Within r2SCAN+U+rVV10, (NH4)2VF5 in Pnma is found to have a net magnetic moment of 0.00 μB per atom.
Holes in Cd4ZnO5 in I4 was studied in HSE06+SOC, where its Seebeck coefficient at 900 K (doping 1e+18 per cm³) equals 611 μV/K, its Seebeck coefficient at 900 K (doping 1e+19 per cm³) equals 664 μV/K, its Seebeck coefficient at 900 K (doping 1e+20 per cm³) equals 469 μV/K and its Seebeck coefficient at 900 K (doping 1e+21 per cm³) equals 271 μV/K.
Within r²SCAN, Pd3InSb2 in Cmcm is found to have a volume of 20.3 Å³ per atom.
Within r²SCAN, calcium digermanide/6H-SiC(0001) is found to have an interface energy of 1.44 J/m².
VMo3Se8 in P-6m2 (at 300 kelvin) was studied in r2SCAN+rVV10, where its median speed (heat carriers along the worst direction) equals 1.6 km/s and its median lifetime (heat carriers along the worst direction) equals 84 ps.
Within r2SCAN and r2SCAN+rVV10, ordered Hg0.5Zn0.5Te in Pmn21 is found to have a static dielectric constant of 14.5.
BaMnSO in P21/m (under biaxial strain of +1% in the (010) plane) was studied in GGA-PBEsol (remark: doubtful: it relaxed to a cell whose proportions differ from the given one's by over 8%), where its net magnetic moment equals 0.00 μB per atom.
Ca3Au9Sn2 in Immm was studied in r²SCAN, where its interband ε2 (3 eV) equals 6.1 and its interband ε2 (5 eV) equals 5.6.
Within HSE06+SOC, Ag5PTe2S4 in Amm2 is found to have a undoped Seebeck coefficient (300 K) of -52 μV/K, a undoped Seebeck coefficient (600 K) of -36 μV/K and a undoped Seebeck coefficient (900 K) of -30 μV/K.
Within r2SCAN+rVV10 shifted to the HSE06 gap, tetragonal TmAgTe2 is found to have a refractive index at long wavelengths of 3.08, an electronic permittivity of 9.50, a refractive index at 589 nm of 3.72, a birefringence at long wavelengths of 0.089, a birefringence at 589 nm of 0.035 and an onset of direct absorption at 1 per μm of 1.96 eV.
Li2WO3(TeO3) in P21/c was studied in r²SCAN, where its strongest infrared line equals 643 cm-1, its strongest infrared line's intensity equals 766 km/mol, its total infrared intensity equals 7531 km/mol and its highest polar longitudinal frequency equals 961 cm-1.
Pd4PtAu in P4/mmm was studied in r²SCAN, where its resistivity times mean free path along worst axis equals 11.4 ×10⁻¹⁶ Ω m² and its spin polarisation of current equals 12 %.